Simulation summary

Task: estimate the r²SCAN result for Y₅Ni₂Ga intermetallic in I4/mcm, tetragonal.
Answer: logarithmic volume derivative of the magnetic moment 2.05 and B 61.8 GPa

Task: estimate the r²SCAN result for DyCo2Ge2 in I4/mmm (remark: 4f moments left out).
Answer: logarithmic volume derivative of the magnetic moment 3.70 and B 124 GPa

Q: What does r2SCAN+rVV10 give for GeV4Te8 in F-43m?
A: The logarithmic volume derivative of the magnetic moment is 0.45 and the B is 48.8 GPa.

Q: What does r²SCAN give for TiW intermetallic in P4/nmm, tetragonal?
A: The logarithmic volume derivative of the magnetic moment is 0.51.